Task: estimate the MS2 result for delafossite LuAgO₂ [R3̄m, no. 166].
Answer: cell volume V (hexagonal axes) 185.6 Å³, number of formula units Z 3 and volume per atom 15.47 Å³

Task: estimate the r2SCAN result for tetragonal Sc₄Ge₂Sb [I4̄2d, no. 122].
Answer: cell volume V 595.0 Å³ and number of atoms in the cell 28

Task: estimate the r²SCAN+rVV10 result for orthorhombic MoWIrNi [Fmmm, no. 69].
Answer: cell volume V 444.1 Å³ and number of atoms in the cell 32

Task: estimate the r2SCAN result for rhombohedral In₄SbAs₃Si₄S₄ [R3m, no. 160].
Answer: cell volume V (hexagonal axes, 48 atoms) 1201 Å³

Task: estimate the PET-OMat-S (machine-learned potential) result for monoclinic RbRuS₂ [C2/c, no. 15].
Answer: cell volume V 440.3 Å³ and number of atoms in the cell 16

Q: What does r2SCAN give for orthorhombic Y₂GaP [Cmcm, no. 63]?
A: The cell volume V is 377.3 Å³ and the number of formula units Z is 4.

Task: estimate the rev-vdW-DF2 result for monoclinic Li₂ZnF₄ [C2/m, no. 12].
Answer: cell volume V (Z = 2) 163.7 Å³

Q: What does r2SCAN give for monoclinic SrCuS₂O₆ [P2₁, no. 4]?
A: The cell volume V is 1084 Å³ and the number of atoms in the cell is 80.

Task: estimate the rVV10 result for monoclinic BiAs₃S₆ [P2₁/m, no. 11].
Answer: cell volume V 469.3 Å³, number of formula units Z 2 and volume per atom 23.46 Å³

Q: What does PBEsol give for rhombohedral Sc₂AsSe [R3̄m, no. 166]?
A: The cell volume V (hexagonal axes, Z = 3) is 237.4 Å³.

Task: estimate the r2SCAN result for Li4Sr3Mg13P4 [P4/nmm].
Answer: cell volume V (48 atoms) 1046 Å³

Q: What does r2SCAN give for triclinic Ag₄TeSe₂ [P1, no. 1]?
A: The cell volume V (14 atoms) is 328.2 Å³.

Q: What does r²SCAN+rVV10 give for rhombohedral Cs₂Rb₂CdSb₂ [R3̄m, no. 166]?
A: The cell volume V (hexagonal axes, Z = 3) is 1086 Å³.

Q: What does PBE give for wurtzite InSb [P63mc]?
A: The cell volume V (Z = 2) is 144.3 Å³ and the volume per atom is 36.08 Å³.

Task: estimate the PBEsol result for hexagonal IrPb [P6₃/mmc, no. 194].
Answer: cell volume V (4 atoms) 82.88 Å³

Q: What does PET-OMat-S (machine-learned potential) give for rhombohedral Y₂Ru₃Au [R3̄m, no. 166]?
A: The cell volume V (hexagonal axes, 18 atoms) is 332.5 Å³.

Task: estimate the r2SCAN result for monoclinic Ge₂NbO₆ [Pc, no. 7].
Answer: cell volume V 363.2 Å³ and number of formula units Z 4

Task: estimate the r2SCAN result for orthorhombic TiH₄As₂O₉ [Iba2, no. 45].
Answer: cell volume V 682.2 Å³ and number of atoms in the cell 64

Q: What does Stillinger-Weber (force field) give for rhombohedral Cd₃Hg₂Te₅ [R3m, no. 160]?
A: The cell volume V (hexagonal axes, 30 atoms) is 1016 Å³.

Task: estimate the PET-OMat-S (machine-learned potential) result for orthorhombic CoNi₂RhAl₄ [Fmm2, no. 42].
Answer: cell volume V (64 atoms) 792.0 Å³

Task: estimate the r2SCAN result for trigonal CsK₂P [P3̄m1, no. 164].
Answer: cell volume V 307.9 Å³ and number of atoms in the cell 8

Task: estimate the r²SCAN+U+rVV10 result for monoclinic Fe(OH)Br [C2/m, no. 12].
Answer: cell volume V 235.4 Å³, number of atoms in the cell 16 and volume per atom 14.71 Å³

Q: What does HSEsol give for trigonal BaCu₂GeS₄ [P3₁21, no. 152]?
A: The cell volume V (24 atoms) is 506.4 Å³.

Q: What does HSEsol give for CdAlSbTe [Cc]?
A: The cell volume V (16 atoms) is 498.4 Å³ and the volume per atom is 31.15 Å³.

Task: estimate the PBEsol result for MgCu2ZnO4 [Pm].
Answer: cell volume V 92.27 Å³ and number of atoms in the cell 8

Task: estimate the optB86b-vdW result for orthorhombic Y₂SbTe₄ [Cmcm, no. 63].
Answer: cell volume V (Z = 4) 810.3 Å³

Q: What does r2SCAN give for monoclinic FrRbCu₂Te₂ [C2/m, no. 12]?
A: The cell volume V (12 atoms) is 394.4 Å³.

Task: estimate the r2SCAN result for tetragonal YSc₂In₂N₅ [I4mm, no. 107].
Answer: cell volume V (20 atoms) 253.3 Å³ and volume per atom 12.67 Å³

Q: What does r2SCAN give for double perovskite Ba2ScNbO6 [Fm-3m]?
A: The cell volume V is 559.2 Å³ and the number of formula units Z is 4.

Task: estimate the r2SCAN result for hexagonal Sc₆RuTe₂ [P6̄2m, no. 189].
Answer: cell volume V (9 atoms) 198.8 Å³

Task: estimate the revTPSS result for cubic MoTc₂Si [Fm3̄m, no. 225].
Answer: cell volume V 220.6 Å³ and number of formula units Z 4

Q: What does EAM (force field) give for tetragonal Au₃Cu₂ [I4/mmm, no. 139]?
A: The cell volume V is 145.8 Å³ and the number of atoms in the cell is 10.